Calculated properties

In4NPSb2 (space group P3m1); PET-MAD-S 1.6 (machine-learned potential); unit cell volume (8 atoms): 216.8 Å³
rhombohedral Hf1 O3 Pd1 (space group R3̄); r2SCAN meta-GGA; unit cell volume (hexagonal axes): 375.3 Å³; number of atoms in the cell: 30